First-principles data

ζ-Fe2N-type W2C(010) on top of triclinic Ca2V2O7(100)
functional: r2SCAN+rVV10 with HSE06 band edges
remark: this method failed a lab check: a barrier's change between two metals on one substrate
Schottky barrier height for electrons: 0.997 eV
Schottky barrier height for holes: 3.51 eV

α-Si3N4 (P31c), N vacancy, site 2a at 0 0 0.29
functional: DD-RSH-CAM
zero-phonon line (ZPL) for hole capture at q = -1: 3.91 eV
Franck-Condon shift dFC for capture of a hole by a center of charge -1: 1.07 eV
mean phonon energy ħω for hole capture at q = -1: 80 meV
lower limit on the Huang–Rhys factor for hole capture by a center of charge -1: 13.4
ΔEb (classical, nonradiative hole capture, q = -1): 1.88 eV
emission peak energy for radiative hole capture in charge state -1: 2.84 eV

CdMnCr4Se8 (F-43m)
functional: DFT-r2SCAN
opposite-spin valence band edge below the VBM: 0.57 eV
onset of opposite-spin states above the bottom of the conduction band: 0.37 eV

ScY3Ga2N6 (P3m1), on the lattice of ScIn3Ga2N6
functional: MACE-MPA-0+D3(BJ) (machine-learned potential)
lowest Γ-point phonon frequency excluding acoustic modes (imaginary reported as negative): 28.40 1/cm